Q: What does r2SCAN give for MnGe (manganese monogermanide) (P6/mmm)?
A: The interband part of Im ε(ω) at a photon energy of 0.5 eV is 24, the interband part of Im ε(ω) at a photon energy of 0.75 eV is 18, the interband part of Im ε(ω) at a photon energy of 1 eV is 17, the interband part of Im ε(ω) at a photon energy of 1.25 eV is 20, the interband part of Im ε(ω) at a photon energy of 1.5 eV is 20 and the interband part of Im ε(ω) at a photon energy of 2 eV is 22.

Q: What does r²SCAN+rVV10 give for 1T-zirconium disulfide?
A: The ab-plane effective electron mass is 0.55 mₑ and the c-axis electron effective mass is 2.0 mₑ.

Task: estimate the HSE06 with spin–orbit coupling result for SrAg2SiSe4 (I222).
Answer: 600 K thermoelectric power (TEP) without doping -175 uV/K and 900 K thermoelectric power (TEP) without doping -111 uV/K

Q: What does r2SCAN give for Fe2BiO (I41/amd)?
A: The minimum iron–oxygen bond distance d_min is 1.90 Å and the minimum iron–bismuth bond distance d_min is 3.12 Å.

Q: What does r²SCAN+U shifted to the HSE06 gap give for NbV3O8 (Cm)?
A: The computed onset–gap separation (E_onset − E_gap) is 0.06 eV, the threshold energy for direct absorption of 10 per micrometer is 2.31 eV, the α at 589 nm (direct transitions only) is 0.00 per μm and the η_max of an ideal 0.5 μm thick solar cell (direct transitions only) is 15.8 %.

Q: What does r2SCAN give for Y2IrZnC (P4/mmm)?
A: The L* is 75, the color coordinate a* is 3, the CIE b* is 2 and the C*ab is 3.

Q: What does HSE06 give for Nd2GeO4 (C2/m) (remark: 4f levels left out)?
A: The computed energy gap is 2.02 eV.

Task: estimate the r²SCAN+rVV10 result for Cs2Hg2CrBr4 (I4/mmm).
Answer: minimum chromium–bromine bond distance d_min 2.53 Å, minimum mercury–chromium bond distance d_min 2.96 Å and minimum cesium–bromine bond distance d_min 3.67 Å

Task: estimate the r2SCAN result for Zr(SeO3)2 (P21/c) (at 300 K).
Answer: third-order force as a percentage of the second-order force for classical thermal displacements 15

Q: What does PBEsol give for YSc2N (R-3m)?
A: The K0 is 75 GPa.

Q: What does r2SCAN give for BaMgAg2Au (Imm2)?
A: The G is 14.6 GPa, the Young's modulus is 40.0 GPa, the Poisson's ratio σ is 0.37, the ρ_calc is 7.66 g/cm³, the incompressibility K is 50.0 GPa and the universal elastic anisotropy (AU) is 0.35.

Task: estimate the r2SCAN result for CoNi2InB (P4/mmm).
Answer: EFG Vzz (B) -0.07 ×10²¹ V/m², B-site field-gradient asymmetry parameter 0.00, absolute value of eQV_zz/h at the boron nucleus 0.073 MHz and frequency of the uppermost B NQR line 0.036 MHz

Task: estimate the r²SCAN with spin–orbit coupling result for Ca4Bi2Te (I-42d) (remark: The undoped crystal's own electrons and holes change the coefficient by 10 μV/K or more up to 10¹⁸ per cm³ at 900 K, and the second set's often at heavier doping and lower temperature too. Those values hang on the gap, and on giving electrons and holes the same relaxation time. r2SCAN usually makes a gap too narrow. HSE06 gives these bands a gap of 1.19 eV).
Answer: intrinsic Seebeck coefficient at 600 K with DOS scattering 770 uV/K and intrinsic Seebeck coefficient at 900 K with DOS scattering 503 uV/K

Q: What does LDA give for PbHg2ZnTe4 (P-4m2)?
A: The atomic volume is 34.1 Å3/atom.

Q: What does r²SCAN+rVV10 give for C13H17ClN4O (P-1)?
A: The n(N 2p) per atom summed over filled states is 3.5, the N 2p-band center vs. VBM (occupied states) is -5.67 eV, the n(Cl 3p) per atom summed over filled states is 5.7 and the Cl 3p-band center vs. VBM (occupied states) is -0.86 eV.

Task: estimate the PBEsol result for ordered Sc0.5In0.25Al0.25N (P4mm) (remark: doubtful: two programs disagree under PBEsol).
Answer: lowest q = 0 optical phonon frequency ν_opt (minus sign if imaginary) -92.26 cm^-1